DFT results

According to GGA-PBE, GeO2 (space group P6422) has a unit cell volume of 151.8 Å³ and a number of formula units Z of 3. According to GGA-PBEsol, Heusler AlFe2Mn has a unit cell volume of 175.7 Å³ and a number of formula units Z of 4. According to r2SCAN meta-GGA, Pt3SrAs (space group P4mm, no. 99) has a unit cell volume of 96.75 Å³ and a number of atoms in the cell of 5. At the PBEsol+D3 level, CO2 (space group P4_2/mnm, no. 136) shows a unit cell volume (Z = 2) of 85.42 Å³. According to PET-OMAD-S (machine-learned potential), SnAuZr (space group Pnma, no. 62) has a unit cell volume (12 atoms) of 241.1 Å³. According to r2SCAN meta-GGA, YFe5Ge (space group P4/nmm) has a unit cell volume (14 atoms) of 208.6 Å³ and a volume per atom of 14.90 Å³. According to GGA-PBE, Y3BePS4 (space group P-43m, no. 215) has a unit cell volume of 202.5 Å³ and a number of atoms in the cell of 9. At the DFT-LDA level, hexagonal diamond Si (space group P63/mmc) shows a unit cell volume of 78.21 Å³ and a number of atoms in the cell of 4. At the r2SCAN+D3(BJ) level, La2Cu2Sb2N (space group I4/mmm, no. 139) shows a unit cell volume of 311.7 Å³, a number of atoms in the cell of 14 and a volume per atom of 22.26 Å³. According to EAM (force field), W2Co (space group I4/mcm) has a unit cell volume (12 atoms) of 173.7 Å³. At the GGA-PBEsol level, B1 CrN (remark: not the ground state) shows a unit cell volume (8 atoms) of 66.88 Å³. At the GGA-PBEsol level, Sc8Ru2LiZn (space group I4/mmm) shows a unit cell volume of 473.4 Å³, a number of atoms in the cell of 24 and a volume per atom of 19.72 Å³. According to r2SCANh, HgK2Se (space group Fm-3m, no. 225) has a unit cell volume of 500.8 Å³ and a number of atoms in the cell of 16. At the r2SCAN meta-GGA level, NaSbTeO6 (space group Pnn2, no. 34) shows a unit cell volume (18 atoms) of 227.7 Å³. According to GGA-PBE, TaBiBa2O6 (space group Fm-3m, no. 225) has a unit cell volume of 652.6 Å³ and a number of formula units Z of 4. According to GGA-PBE, Zn2AuPt (space group I4/mmm, no. 139) has a unit cell volume of 122.5 Å³ and a number of formula units Z of 2. At the r2SCAN meta-GGA level, NiPtRu2Si4 (space group Amm2, no. 38) shows a unit cell volume (16 atoms) of 208.7 Å³. At the HSE12s level, TiAl3-type InPd3 shows a unit cell volume of 127.8 Å³ and a number of atoms in the cell of 8. At the SCAN level, In4NPAs2 (space group P-4m2, no. 115) shows a unit cell volume of 190.9 Å³ and a number of atoms in the cell of 8. At the PET-OMAD-S (machine-learned potential) level, spinel Al2MgS4 shows a unit cell volume of 1046 Å³ and a number of atoms in the cell of 56. At the PET-OMat-S (machine-learned potential) level, SnNiMn (space group F-43m, no. 216) shows a unit cell volume of 204.3 Å³, a number of formula units Z of 4 and a volume per atom of 17.02 Å³. At the BEEF-vdW level, B1 LaAs shows a unit cell volume of 241.0 Å³ and a number of atoms in the cell of 8. At the r2SCAN meta-GGA level, ZrAgNS (space group Pmmn, no. 59) shows a unit cell volume (8 atoms) of 141.4 Å³ and a volume per atom of 17.67 Å³. According to PET-OMAD-S (machine-learned potential), Hg2Mg2TeSe3 (space group Pm, no. 6) has a unit cell volume of 232.2 Å³, a number of formula units Z of 1 and a volume per atom of 29.02 Å³. According to GGA-PBEsol, Sn4NiSb5 (space group Fmmm, no. 69) has a unit cell volume of 1042 Å³ and a number of atoms in the cell of 40. At the r2SCAN meta-GGA level, ZnGeSiO5 (space group Pnnm, no. 58) shows a unit cell volume of 374.4 Å³ and a number of formula units Z of 4. At the r2SCAN meta-GGA level, In2Sr (space group P6_3/mmc, no. 194) shows a unit cell volume (Z = 2) of 178.5 Å³. At the r2SCAN+rVV10 level, TaKH2Cl8 (space group P-1, no. 2) shows a unit cell volume of 301.4 Å³, a number of atoms in the cell of 12 and a volume per atom of 25.12 Å³. According to r2SCAN meta-GGA, RbCsHOBr (space group Cm, no. 8) has a unit cell volume of 292.2 Å³ and a number of formula units Z of 2. According to MACE-MPA-0+D3(BJ) (machine-learned potential), Rh3Li2NaTe6 (space group R-3, no. 148) has a unit cell volume (hexagonal axes, Z = 3) of 787.0 Å³. According to MACE-MPA-0 (machine-learned potential), YbPtGe (space group Pnma) has a unit cell volume of 234.9 Å³, a number of atoms in the cell of 12 and a volume per atom of 19.58 Å³. At the PET-OMAD-S (machine-learned potential) level, SrPbSe2 (space group P4/mmm) shows a unit cell volume of 116.5 Å³ and a number of atoms in the cell of 4.